Calculated properties

[r²SCAN] orthorhombic RaSrAl₄O₈ in Imm2, no. 44: CBM effective mass = 0.40 m_0